[r²SCAN] RhNiLaSb2 in P4/nmm: magnetic moment = 0.00 μB per atom
[r²SCAN] InCo13La6 in I4/mcm: magnetic moment = 1.03 μB per atom